DFT results

## Rb$_{3}$LuSi$_{2}$O$_{7}$ (P6$_{3}$/mmc, No. 194)
r2SCAN results
E$_{hull}$: 0.0 meV per atom
cohesion energy: 5.65 eV atom⁻¹
mass per unit volume: 4.87 g cm⁻³

## BiCdNpO$_{6}$ (P-31c, No. 163)
r2SCAN results
E$_{hull}$: 103 meV per atom
cohesion energy: 4.68 eV atom⁻¹
mass per unit volume: 8.12 g cm⁻³
formation energy E$_{f}$ calculated with spin–orbit coupling (SOC): -1.909 eV atom⁻¹

## Fe$_{4}$(PO$_{4}$)$_{3}$ (Cc, No. 9)
r²SCAN+U results
E$_{hull}$: 16 meV per atom
mass per unit volume: 3.75 g cm⁻³

## YCuZnAs2 (P3m1, trigonal)
r2SCAN results
E$_{hull}$: 9 meV per atom
cohesion energy: 3.86 eV atom⁻¹
mass per unit volume: 6.27 g cm⁻³

## NH$_{4}$La(C$_{2}$O$_{4}$)(SO$_{4}$)·H$_{2}$O (P2$_{1}$/c, No. 14)
r²SCAN+rVV10 results
E$_{hull}$: 24 meV per atom
cohesion energy: 4.87 eV atom⁻¹
mass per unit volume: 2.93 g cm⁻³

## C$_{9}$H$_{8}$Cl$_{3}$NO$_{2}$ (P-1, No. 2)
r²SCAN+rVV10 results
E$_{hull}$: 244 meV per atom
cohesion energy: 4.75 eV atom⁻¹
mass per unit volume: 1.75 g cm⁻³

## Ca$_{2}$NbO$_{3}$N (Cmc2$_{1}$, No. 36)
r2SCAN results
E$_{hull}$: 2 meV per atom
cohesion energy: 6.15 eV atom⁻¹
mass per unit volume: 3.95 g cm⁻³

## Rb2FeSe2 (Ibam)
r²SCAN+rVV10 results
E$_{hull}$: 17 meV per atom
cohesion energy: 3.43 eV atom⁻¹
mass per unit volume: 4.11 g cm⁻³

## C$_{15}$H$_{17}$N$_{5}$O (P-1, No. 2)
r²SCAN+rVV10 results
E$_{hull}$: 198 meV per atom
cohesion energy: 4.87 eV atom⁻¹
mass per unit volume: 1.42 g cm⁻³

## CdSbCl (Ima2)
r²SCAN+rVV10 results
E$_{hull}$: 74 meV per atom
cohesion energy: 2.48 eV atom⁻¹
mass per unit volume: 5.24 g cm⁻³
formation energy E$_{f}$ calculated with spin–orbit coupling (SOC): -0.665 eV atom⁻¹

## NiTc$_{2}$O$_{8}$ (C2/m, No. 12)
r²SCAN+U+rVV10 results
E$_{hull}$: 142 meV per atom
mass per unit volume: 3.91 g cm⁻³

## digallium pentatelluride (C2/m, No. 12)
r²SCAN+rVV10 results
E$_{hull}$: 7 meV per atom
cohesion energy: 2.94 eV atom⁻¹
mass per unit volume: 5.76 g cm⁻³
formation energy E$_{f}$ calculated with spin–orbit coupling (SOC): -0.274 eV atom⁻¹
experiment: Ga2Te5 (tetragonal, I4/m): density 5.85 g/cm³ (single crystal, directly measured density)

## YFe$_{2}$Br$_{8}$ (Cm, No. 8)
r²SCAN+U+rVV10 results
E$_{hull}$: 88 meV per atom
mass per unit volume: 3.99 g cm⁻³

## CaZn$_{2}$(BO$_{3}$)$_{2}$ (P-3, No. 147)
r²SCAN+rVV10 results
E$_{hull}$: 122 meV per atom
cohesion energy: 5.58 eV atom⁻¹
mass per unit volume: 3.72 g cm⁻³

## C$_{7}$H$_{7}$N$_{3}$O$_{3}$ (Pmn2$_{1}$, No. 31)
r²SCAN+rVV10 results
E$_{hull}$: 460 meV per atom
cohesion energy: 4.75 eV atom⁻¹
mass per unit volume: 1.58 g cm⁻³

## SnSbAsSe (R3m, No. 160)
r²SCAN+rVV10 results
E$_{hull}$: 124 meV per atom
cohesion energy: 3.13 eV atom⁻¹
mass per unit volume: 4.62 g cm⁻³
formation energy E$_{f}$ calculated with spin–orbit coupling (SOC): -0.116 eV atom⁻¹